Compound & Functional & Remark & Static relative permittivity \\
\hline
amorphous aluminum calcium oxynitride (Al0.57Ca0.43O1.05N0.157) & r2SCAN meta-GGA & a learned potential made the glass & 10.673 \\
a-Hf0.58Mg0.42Ox & r2SCAN meta-GGA & a learned potential made the glass & 15.893 \\
a-Zr0.63Hf0.25Ba0.12Ox & r2SCAN meta-GGA & a learned potential made the glass & 21.097 \\